Computed values

Formula & Space group & Method & Energy of the next band above the CBM at the same k-point, relative to the CBM [eV] & Minimum VB1–VB2 splitting over states near the VBM [eV] & Lowest hole effective mass in any crystal direction [m0] & Highest hole effective mass in any crystal direction [m0] & Magnitude of the exchange splitting of the valence band edge [eV] & Separation ΔE between the top valence band and the next lower band at the hole band edge [eV] \\
\hline
GaBrCl2 & Fddd & r²SCAN+rVV10 & 0.00 & 0.00 & 0.68 & 4.98 & 0.00 & 0.11 \\